DFT-r2SCAN predicts that rhombohedral Sc2Cd2C in R-3m has an unscreened plasma frequency of 4.14 eV, a root-mean-square Fermi velocity of 4.84 ×10⁵ m/s, an electrical resistivity times electron MFP of 15.1 ×10⁻¹⁶ Ω m², a minimum plasma frequency of 3.38 eV, a highest plasma frequency ω_p in any direction of 4.47 eV and a resistivity scaling figure of merit ρλ for the best axis of 13.6 ×10⁻¹⁶ Ω m².
DFT-r2SCAN gives tetragonal HfAgIn2 in P4/mmm an unscreened plasma frequency of 4.93 eV, a root-mean-square Fermi velocity of 6.49 ×10⁵ m/s, an electrical resistivity times electron MFP of 14.3 ×10⁻¹⁶ Ω m², a minimum plasma frequency of 4.75 eV, a highest plasma frequency ω_p in any direction of 5.02 eV and a resistivity scaling figure of merit ρλ for the best axis of 14.2 ×10⁻¹⁶ Ω m².
DFT-r2SCAN predicts that tetragonal CaMnFeC2 in I-4m2 has an unscreened plasma frequency of 3.75 eV, a root-mean-square Fermi velocity of 3.81 ×10⁵ m/s, an electrical resistivity times electron MFP of 14.8 ×10⁻¹⁶ Ω m², a minimum plasma frequency of 2.77 eV, a highest plasma frequency ω_p in any direction of 4.15 eV and a resistivity scaling figure of merit ρλ for the best axis of 11.9 ×10⁻¹⁶ Ω m².
DFT-r2SCAN predicts that Zr4CuSnC2 in P-6m2 has an unscreened plasma frequency of 3.38 eV, a root-mean-square Fermi velocity of 2.89 ×10⁵ m/s, an electrical resistivity times electron MFP of 15.2 ×10⁻¹⁶ Ω m², a minimum plasma frequency of 2.38 eV, a highest plasma frequency ω_p in any direction of 3.78 eV and a resistivity scaling figure of merit ρλ for the best axis of 12.7 ×10⁻¹⁶ Ω m².